First-principles data

formula  symmetry  method  cell volume (78 atoms) [Å³]
Na$_2$B$_{14}$P$_2$O$_5$N$_{14}$H$_2$  No. 2  r²SCAN+rVV10  811.2